Computed values

DFT (r2SCAN) predicts that zinc oxide (10-10) with an Au3Cu overlayer has an interface energy per unit area of 1.12 J/m2. DFT (r2SCAN) predicts that diamond(110) with a V3Ir overlayer has an interface energy per unit area of 3.61 J/m2.